First-principles data

[r2SCAN] Cr2Fe5Pd3 [#10] (remark: doubtful): unit-cell volume = 134.0 Å³, number of atoms in the cell = 10, volume per atom = 13.40 Å³
[r2SCAN] Tl4CaU3O12 [#229]: unit cell volume = 651.6 Å³, number of formula units Z = 2
[r2SCAN] W7Mo [#229]: unit cell volume (16 atoms) = 254.2 Å³
[HISS] Sc5Fe [#2]: unit cell volume (6 atoms) = 131.9 Å³
[PBEsol] W3SiGe5 [C2]: volume of the unit cell (Z = 2) = 264.3 Å³, volume per atom = 14.68 Å³
[SevenNet-0 (machine-learned potential)] YZnRhGe2 [#119]: unit cell volume (Z = 2) = 181.7 Å³, volume per atom = 18.17 Å³
[PBEsol] Zn2STe [#115]: unit cell volume (4 atoms) = 93.00 Å³
[r²SCAN+rVV10] Sc2Bi [#129]: unit cell volume = 145.5 Å³, number of atoms in the cell = 6
[HSEsol] Cs16TlAg8Bi7Cl48 [#225]: cell volume (320 atoms) = 9744 Å³, volume per atom = 30.45 Å³
[r2SCAN] Ca2CuRuO6 [P21/c]: cell volume V = 221.6 Å³, number of formula units Z = 2
[N12] V2TaWGe8 [#2]: cell volume (12 atoms) = 176.2 Å³
[r²SCAN+rVV10] Hf2ZrSnSe8 [C2/m]: unit cell volume = 630.7 Å³, number of atoms in the cell = 24, volume per atom = 26.28 Å³
[HSE06] K2(ClF4)(HF2) [#12]: unit cell volume (Z = 2) = 350.2 Å³
[PBEsol] SrNb4O6 [#123]: unit-cell volume (22 atoms) = 277.9 Å³
[PET-OMat-S (machine-learned potential)] NbFeSb [#216]: unit cell volume = 211.9 Å³, number of formula units Z = 4, volume per atom = 17.65 Å³
[r2SCAN] SbOCl [C2/m]: volume of the unit cell (Z = 4) = 275.3 Å³, volume per atom = 22.94 Å³
[Stillinger-Weber (force field)] Cd2Zn2SeTe3 [#160]: conventional cell volume (hexagonal axes) = 708.7 Å³, number of formula units Z = 3, volume per atom = 29.53 Å³
[r²SCAN+rVV10] Cu2CdIn2Se5 [#8]: volume of the conventional unit cell = 500.4 Å³, number of formula units Z = 2
[r2SCAN] Na2C2 [#12]: volume of the conventional unit cell (16 atoms) = 289.9 Å³
[r²SCAN+rVV10] NiBBi [#2]: volume of the unit cell (Z = 26) = 1262 Å³
[r2SCAN] Zr2PdPt3Si4 [#21]: conventional cell volume (Z = 2) = 319.9 Å³
[HSE06] SrCuSF [#129]: unit cell volume (8 atoms) = 136.6 Å³
[LDA] Sc3Bi2Te [#12]: unit-cell volume (Z = 2) = 297.8 Å³
[r2SCAN] Pr4Ni25 [#166]: unit cell volume (hexagonal axes) = 1148 Å³, number of atoms in the cell = 87